Simulation summary

Sr2Y2CP2 (space group P4/nmm); DFT (r2SCAN) (remark: the magnetic order is undecided); total magnetic moment per formula unit: 0.33 μB
AgV2O6 (space group Pbcn); r2SCAN+U; total magnetic moment per formula unit: 0.00 μB
Ca2SiO4 (space group P63mc); DFT (r2SCAN); total magnetic moment per formula unit: 0.00 μB
Mg6NiO8 (space group Fm-3m); r2SCAN+U; total magnetic moment per formula unit: 0.00 μB